{"compound": "Sr3Pt2Bi3", "space_group": "Cmcm, No. 63", "method": "r2SCAN+rVV10", "interband ε_2 averaged over 800–2500 nm": 16}
{"compound": "HfRu2Zn", "space_group": "P4/mmm", "method": "DFT (r2SCAN)", "interband ε_2 averaged over 800–2500 nm": 22}
{"compound": "La4CuGe8", "space_group": "Pmm2, No. 25", "method": "DFT (r2SCAN)", "interband ε_2 averaged over 800–2500 nm": 29}
{"compound": "Cu5Au6Si", "space_group": "Immm, No. 71", "method": "DFT (r2SCAN)", "interband ε_2 averaged over 800–2500 nm": 37}
{"compound": "MgTiCu4Zn2", "space_group": "P4/mmm, No. 123", "method": "DFT (r2SCAN)", "interband ε_2 averaged over 800–2500 nm": 37}
{"compound": "Ni4PdPt", "space_group": "Pmmm, No. 47", "method": "DFT (r2SCAN)", "interband ε_2 averaged over 800–2500 nm": 43}
{"compound": "Sc3MgPd4", "space_group": "R-3m, No. 166", "method": "DFT (r2SCAN)", "interband ε_2 averaged over 800–2500 nm": 22}
{"compound": "Pd3Cd", "space_group": "I4/mmm, No. 139", "method": "DFT (r2SCAN)", "interband ε_2 averaged over 800–2500 nm": 32}
{"compound": "GaSn2Ge", "space_group": "I-42d, No. 122", "method": "DFT (r2SCAN)", "interband ε_2 averaged over 800–2500 nm": 12}
{"compound": "HfZr8", "space_group": "P6/mmm", "method": "DFT (r2SCAN)", "interband ε_2 averaged over 800–2500 nm": 41}
{"compound": "Ag2AuGa", "space_group": "P4/mmm, No. 123", "method": "DFT (r2SCAN)", "interband ε_2 averaged over 800–2500 nm": 26}
{"compound": "Pd5As", "space_group": "C2/m, No. 12", "method": "DFT (r2SCAN)", "interband ε_2 averaged over 800–2500 nm": 55}
{"compound": "Fe3Co5", "space_group": "Fmmm, No. 69", "method": "DFT (r2SCAN)", "interband ε_2 averaged over 800–2500 nm": 17}
{"compound": "Y4GaTeSe2", "space_group": "P2/m, No. 10", "method": "r2SCAN+rVV10", "interband ε_2 averaged over 800–2500 nm": 15}
{"compound": "TaCoGa", "space_group": "P-6m2, No. 187", "method": "DFT (r2SCAN)", "interband ε_2 averaged over 800–2500 nm": 18}
{"compound": "NiIn2SnTe", "space_group": "P4/mmm", "method": "r2SCAN+rVV10", "interband ε_2 averaged over 800–2500 nm": 27}
{"compound": "Sc6Ru5Ag", "space_group": "Immm", "method": "DFT (r2SCAN)", "interband ε_2 averaged over 800–2500 nm": 25}
{"compound": "Sc2Pd2Ga3Ge", "space_group": "Cm, No. 8", "method": "DFT (r2SCAN)", "interband ε_2 averaged over 800–2500 nm": 32}
{"compound": "VMoCo6", "space_group": "P-6m2", "method": "DFT (r2SCAN)", "interband ε_2 averaged over 800–2500 nm": 52}
{"compound": "LaNbRu2", "space_group": "P4/mmm, No. 123", "method": "DFT (r2SCAN)", "interband ε_2 averaged over 800–2500 nm": 40}
{"compound": "SrRh2P2", "space_group": "I4/mmm, No. 139", "method": "DFT (r2SCAN)", "interband ε_2 averaged over 800–2500 nm": 18}
{"compound": "MgRh4B4", "space_group": "P42/nmc, No. 137", "method": "DFT (r2SCAN)", "interband ε_2 averaged over 800–2500 nm": 29}
{"compound": "YAu3Zn3", "space_group": "R-3, No. 148", "method": "DFT (r2SCAN)", "interband ε_2 averaged over 800–2500 nm": 44}
{"compound": "Ti4V2Al3C3", "space_group": "C2/c, No. 15", "method": "DFT (r2SCAN)", "interband ε_2 averaged over 800–2500 nm": 27}